Computed values

| Compound | Symmetry | Functional | Result |
|---|---|---|---|
| ordered In0.6Al0.4P0.4Sb0.6 | R3m | MACE-MPA-0 (machine-learned potential) | volume of the unit cell (hexagonal axes) 881.0 Å³; number of atoms in the cell 30 |
| rock-salt rubidium bromide | - | PET-OMAD-S (machine-learned potential) | volume of the unit cell 320.6 Å³; number of atoms in the cell 8 |
| Fe3GaO6 | R-3 | r2SCAN+U | volume of the unit cell (hexagonal axes, Z = 6) 603.0 Å³ |
| TiSiN2O | Cc | PBEsol | volume of the unit cell 282.3 Å³; number of atoms in the cell 20; volume per atom 14.12 Å³ |
| Be2Sn2P3Bi | C2 | rVV10 | volume of the unit cell (Z = 2) 367.0 Å³ |
| titanium(II) telluride | P-6m2 | r2SCAN | volume of the unit cell 42.49 Å³; number of formula units Z 1 |
| VPt2Ni2 | C2/m | PBEsol | volume of the unit cell 127.0 Å³; number of atoms in the cell 10; volume per atom 12.70 Å³ |
| MgSnAs2 | Pna21 | LDA | volume of the unit cell 431.4 Å³; number of atoms in the cell 16 |
| C4H8N12O6 | P21/c | r2SCAN+rVV10 | volume of the unit cell (60 atoms) 560.4 Å³ |
| Zr5Ga3H | P63/mcm | r2SCAN | volume of the unit cell (Z = 2) 323.5 Å³ |
| antifluorite dilithium oxide | - | PBE | volume of the unit cell 102.8 Å³; number of atoms in the cell 12; volume per atom 8.563 Å³ |
| KCuCoF5 | Imma | PBE+U | volume of the unit cell 477.4 Å³; number of atoms in the cell 32 |
| WCrSi4 | C2/m | r2SCAN | volume of the unit cell 151.0 Å³; number of atoms in the cell 12 |
| Nb5Sb | Cmmm | r2SCAN+SOC | volume of the unit cell 221.9 Å³; number of formula units Z 2 |
| Na2PbPuS4 | P2/m | r2SCAN | volume of the unit cell (8 atoms) 193.4 Å³; volume per atom 24.18 Å³ |
| C5H4F2OS2 | C2/c | r2SCAN+D3(BJ) | volume of the unit cell (56 atoms) 714.1 Å³ |
| NbRhPt | Cmcm | r2SCAN | volume of the unit cell (Z = 4) 186.1 Å³; volume per atom 15.51 Å³ |
| NaAuGe3 | I4mm | r2SCAN | volume of the unit cell 207.7 Å³; number of atoms in the cell 10 |
| body-centered cubic wolfram | - | MACE-MPA-0 (machine-learned potential) | volume of the unit cell (2 atoms) 32.00 Å³ |
| Sc2HgAl | Fm-3m | r2SCAN | volume of the unit cell 329.6 Å³; number of atoms in the cell 16 |
| Ni2NF | P-4m2 | PET-OMAD-S (machine-learned potential) | volume of the unit cell (Z = 1) 39.81 Å³ |
| LiSrBO3 | P21/c | PBE | volume of the unit cell (Z = 4) 291.4 Å³; volume per atom 12.14 Å³ |
| RbTaO3 | R3m | r2SCAN+rVV10 | volume of the unit cell (hexagonal axes, 15 atoms) 196.5 Å³ |
| In5B2P5As2 | Imm2 | SevenNet-0+D3(BJ) (machine-learned potential) | volume of the unit cell 590.1 Å³; number of atoms in the cell 28 |